With r2SCAN, we obtain for SrMgRhZn (R3m) a real part of the relative permittivity at 633 nm of -7.0 and an imaginary permittivity ε″ at 633 nm of 15.
With HSE06, we obtain for Zr₂NiS₄ (Cm) (-3% uniaxial strain along [010]) a computed energy gap of 0.5 eV.
Calculations on Mn3O4 (I41/amd) with r²SCAN+U yield a net magnetic moment per magnetic atom with unconstrained spin directions of 0.00 μB.
Calculations on InGa₂B₂As₅ (R3m) (at 1.5 GPa) with r2SCAN yield a mean atomic volume of 20 Å3/atom.
With r²SCAN+rVV10, we obtain for CsKSnI₄ (I4mm) a magnitude of the K quadrupole coupling constant of 1.17 MHz, a highest nuclear quadrupole resonance frequency of potassium of 0.584 MHz, an electric field gradient Vzz at Sn of 0.57 ×10²¹ V/m² and an EFG asymmetry parameter η at the Sn site of 0.00.
With rev-vdW-DF2+SOC, we obtain for ZnPtNi₂N (P4/mmm) a computed energy gap of 0.0 eV.
Calculations on CsSbTe (P21/m) with PBEsol yield a formation energy of -0.5 eV atom⁻¹.
Calculations on Ca₂Pt₃Ga₄Sn (P-4m2) with r2SCAN yield an electric field gradient Vzz at Ca of 1.80 ×10²¹ V/m², an EFG asymmetry parameter η at the Ca site of 0.15, a magnitude of the Ca quadrupole coupling constant of 1.78 MHz, a highest nuclear quadrupole resonance frequency of calcium of 0.380 MHz, an electric field gradient Vzz at Sn of -10.9 ×10²¹ V/m² and an EFG asymmetry parameter η at the Sn site of 0.00.
With r²SCAN with HSE06's shift, we obtain for non-crystalline As₃Sb₂Te₅ (remark: a learned potential made the glass; this method failed a lab check: Tauc gap, between like materials) a computed Tauc band gap of 0.589 eV.
Calculations on Cs₂CuAuI₆ (I4/mmm) with PBEsol (remark: doubtful) yield a static εr of 16.
Calculations on Pm-3m HfIr3(100) on Pmn21 Cu2MgSiS4(010) with r²SCAN+rVV10 yield a minimum interfacial distance of 2.27 Å and an interface dipole potential step ΔV of 0.424 eV.
With r2SCAN, we obtain for Hf₄NiPt (I422) (remark: metallic, and in good metals electrons carry most of the heat) a K/μ of 7.15, a longitudinal wave velocity of 3.54 km/s, a shear wave velocity of 1.22 km/s, a vm of 1.38 km/s, a Debye temperature (ΘD) of 155 K and a glass limit of κ_lat of 0.47 W/m·K.
With PBEsol, we obtain for AuAsTe₄ (C2/m) (-1.5% uniaxial strain along [100]) a D(E) averaged from about 0.2 eV below to about 0.2 eV above EF of 0.465 states/eV per atom, a strain energy of 0.676 meV per atom and a uniaxial stress σ (positive in tension) of -0.608 GPa.
With r2SCAN, we obtain for Cs₂NiH₄ (I4/mmm) (remark: doubtful) a reciprocal of the direction-averaged inverse hole effective mass of 8.317 m0.
With r²SCAN+rVV10, we obtain for La3MgAlSe7 (P63) an average self-force constant of La of 103 N/m, an average self-force constant of Mg of 78 N/m, an average self-force constant of Al of 179 N/m and an average self-force constant of Se of 101 N/m.
Calculations on MgAl₂TeS₆ (C2/c) (at 300 K) with r2SCAN yield an a-axis phonon thermal conductivity κph of 2.7 W/m·K, a κL along b of 2.6 W/m·K and a lattice thermal conductivity along the c axis of 3.3 W/m·K.
With HSE06 + spin-orbit coupling, we obtain for electrons in 2H-tungsten(IV) selenide a Seebeck coefficient (1e+18 cm⁻³ doping, 900 K) of -711 uV/K, a Seebeck coefficient (1e+19 cm⁻³ doping, 900 K) of -514 uV/K, a Seebeck coefficient (1e+20 cm⁻³ doping, 900 K) of -318 uV/K and a Seebeck coefficient (1e+21 cm⁻³ doping, 900 K) of -145 uV/K.
Calculations on electrons in Sr₂Ca₃P₄ (P2₁/c) with r²SCAN + spin-orbit coupling (remark: The undoped crystal's own electrons and holes change the coefficient by 10 μV/K or more up to 10¹⁸ per cm³ at 900 K, and the second set's often at heavier doping and lower temperature too. Those values hang on the gap, and on giving electrons and holes the same relaxation time. r2SCAN usually makes a gap too narrow. HSE06 gives these bands a gap of 1.53 eV) yield a peak τ-scaled power factor σS²/τ at room temperature of 47 ×10¹⁰ W/(m K² s), a peak τ-scaled power factor σS²/τ at 600 K of 67 ×10¹⁰ W/(m K² s) and a peak τ-scaled power factor σS²/τ at 900 K of 77 ×10¹⁰ W/(m K² s).
With r2SCAN, we obtain for Co2Ni2Pt7 (P-1) an on-site magnetic moment m_Co of 2.22 μB and an on-site magnetic moment m_Ni of 1.05 μB.
With r2SCAN, we obtain for V₄SiC₂ (Cmcm) a mean atomic volume of 11 Å3/atom.
Calculations on Zr5Te4 (I4/m) with r2SCAN yield a Zr root mean square displacement (1D RMSD) at 298 K of 0.079 Å and a Te root mean square displacement (1D RMSD) at 298 K of 0.081 Å.
Calculations on the (100) VSCl surface (F-43m) with r²SCAN+rVV10 yield a surface ionization potential of 5.5 eV.
Calculations on PdAuTeO₆ (C2/c) (at 300 K) with r2SCAN yield a cutoff frequency for 50% of the phonon heat transport in 100 nm grains of 77 cm^-1 and a cutoff frequency for 90% of the phonon heat transport in 100 nm grains of 186 cm^-1.
Calculations on Ga7P3As3Sb (R3m) (+2.4% uniaxial strain along [0001], other dimensions held) with r2SCAN yield a computed energy gap of 0.0 eV.